{"compound": "Ga2YSb", "space_group": "P4/mmm, tetragonal", "method": "r2SCAN", "volume of the unit cell (4 atoms) [Å³]": 87.73}
{"compound": "W18MoNS34", "space_group": "P3m1", "method": "r²SCAN+rVV10", "volume of the unit cell [Å³]": 963.4, "number of atoms in the cell": 54}
{"compound": "C7Br9N", "space_group": "Fdd2", "method": "PET-OMAD-S+D3(BJ) (machine-learned potential)", "volume of the unit cell (Z = 8) [Å³]": 2912}
{"compound": "Mo2MnI8", "space_group": "C2/m, monoclinic", "method": "r²SCAN+U+rVV10", "volume of the unit cell (Z = 2) [Å³]": 815.5}
{"compound": "URu2Si2", "space_group": "I4/mmm", "method": "SCAN", "volume of the unit cell [Å³]": 163.0, "number of formula units Z": 2}
{"compound": "PbN3Cl", "space_group": "P2_1/m, monoclinic", "method": "r2SCAN", "volume of the unit cell (Z = 2) [Å³]": 171.7, "volume per atom [Å³]": 17.17}
{"compound": "Sc2Te", "space_group": "C2/m", "method": "r²SCAN+rVV10", "volume of the unit cell (Z = 8) [Å³]": 630.0}
{"compound": "PuNa3I6", "space_group": "C2, monoclinic", "method": "r²SCAN+U", "volume of the unit cell [Å³]": 804.2, "number of atoms in the cell": 20}
{"compound": "Al2PtNi", "space_group": "P4/mmm, tetragonal", "method": "PBEsol", "volume of the unit cell (Z = 1) [Å³]": 52.59}
{"compound": "NbAs", "space_group": "I41md", "method": "MACE-MPA-0 (machine-learned potential)", "volume of the unit cell (8 atoms) [Å³]": 139.6, "volume per atom [Å³]": 17.46}
{"compound": "Sn4IrMg", "space_group": "I4/mcm, tetragonal", "method": "r2SCAN", "volume of the unit cell (Z = 4) [Å³]": 536.6}
{"compound": "Y-124 (Cu4YBa2O8)", "method": "PBEsol, at 300 K with vibrations, on the crystal relaxed again in that", "volume of the unit cell (Z = 2) [Å³]": 399.9}